DFT results

Pd2AgSb (P4/mmm) / r2SCAN meta-GGA / volume of the conventional unit cell: 69.13 Å³ / number of formula units Z: 1
hexagonal AlNbPt (#189) / r2SCAN meta-GGA / volume of the conventional unit cell (9 atoms): 145.3 Å³
CaFeSi2O6 (C2/c) / r2SCAN meta-GGA / volume of the conventional unit cell: 448.8 Å³ / number of formula units Z: 4 / volume per atom: 11.22 Å³
Ca2VO4 (Pbam) / r2SCAN meta-GGA / volume of the conventional unit cell: 166.2 Å³ / number of atoms in the cell: 14
tetragonal CuHf3Ru2 (#123) / DFT (PBEsol) / volume of the conventional unit cell: 99.00 Å³ / number of formula units Z: 1
AlBN2 (R3m) / PET-OMAD-S (machine-learned potential) / volume of the conventional unit cell (hexagonal axes, Z = 3): 98.45 Å³ / volume per atom: 8.204 Å³
akimotoite (MgSiO3) (R-3) / DFT (PBEsol) / volume of the conventional unit cell (hexagonal axes, 30 atoms): 265.5 Å³
monoclinic Ca2N3PSnTi (#6) / DFT (PBEsol) / volume of the conventional unit cell: 117.1 Å³ / number of formula units Z: 1 / volume per atom: 14.64 Å³
orthorhombic AgW5 (#65) / r2SCAN meta-GGA / volume of the conventional unit cell: 194.1 Å³ / number of formula units Z: 2 / volume per atom: 16.18 Å³
orthorhombic BaS5Sn2 (#56) / optB88-vdW / volume of the conventional unit cell: 824.0 Å³ / number of atoms in the cell: 32
monoclinic Hf7O32Sr16Y (#6) / PBE0 / volume of the conventional unit cell (Z = 1): 862.4 Å³
BaScInSi2 (Cmmm) / PET-OMat-S (machine-learned potential) / volume of the conventional unit cell (20 atoms): 501.3 Å³